Calculated properties

Q: What does r²SCAN give for the La2Ni2GeSi(10-12) surface in P-6m2, #187 (NiGe termination above 2 La)?
A: The work function is 3.51 eV.

Q: What does r2SCAN+rVV10 give for the La3CBi(001) surface in Pnma, #62 (La termination above Bi)?
A: The work function is 2.68 eV.